Calculated properties

We ran DFT (PBEsol) on shandite Sn$_2$Ni$_3$S$_2$ and found that its cell volume (hexagonal axes, Z = 3) is 331.7 Å³ and its volume per atom is 15.80 Å³. When dipotassium molybdate (space group Fd-3m, no. 227) is calculated with DFT (r2SCAN), the cell volume (56 atoms) is 976.6 Å³.